Crystal	Symmetry	Theory	Remark	Result	measured
orthorhombic CuHf$_2$Ge$_4$	Cmcm	DFT-r2SCAN	-	crystal density 10.03 g cm⁻³; energy above the convex hull of competing phases -7 meV atom⁻¹; atomisation energy per atom 5.04 eV per atom; N(E$_F$) 0.26 per eV per atom	-
orthorhombic NbMg$_2$N$_3$	Cmcm	DFT-r2SCAN	-	crystal density 4.86 g cm⁻³; energy above the convex hull of competing phases 175 meV atom⁻¹; atomisation energy per atom 5.10 eV per atom	-
trogtalite (cobalt diselenide)	-	vdW-DF-cx	-	crystal density 7.51 g cm⁻³; energy above the convex hull of competing phases 15 meV atom⁻¹; N(E$_F$) 0.84 per eV per atom	density 7.1618 g/cm³ (300 K)
monoclinic MgB$_2$O$_4$ (magnesium metaborate)	C2/c	DFT-r2SCAN	-	crystal density 3.34 g cm⁻³; energy above the convex hull of competing phases 41 meV atom⁻¹; atomisation energy per atom 6.33 eV per atom	-
Ti6PdGe	Pm-3	DFT-r2SCAN	-	crystal density 6.05 g cm⁻³; energy above the convex hull of competing phases 21 meV atom⁻¹; atomisation energy per atom 4.91 eV per atom; N(E$_F$) 1.07 per eV per atom	-
tetragonal Mo$_2$O$_5$ (molybdenum pentoxide)	I4$_1$/amd	DFT-r2SCAN	-	crystal density 5.02 g cm⁻³; atomisation energy per atom 5.68 eV per atom; N(E$_F$) 0.285 per eV per atom	-
glassy silicon boron oxynitride (Si$_{0.91}$B$_{0.09}$O$_{0.206}$N$_{1.166}$)	-	r2SCAN+rVV10	a learned potential made the glass	mass per unit volume 2.922 g cm⁻³; modulus of elasticity in tension 226.480 GPa; average cation coordination 3.953; mean bond length 1.710 Å; E$_{form}$ -1.279 eV per atom	-
pseudobrookite-type iron dititanate	-	r2SCAN+U	-	crystal density 4.13 g cm⁻³; energy above the convex hull of competing phases 2 meV atom⁻¹	-